Computed values

r2SCAN meta-GGA gives Ba2PrSbO6 (R-3) a Frohlich coupling strength for holes of 7.19 and an average energy of the polar longitudinal-optic modes of 53 meV.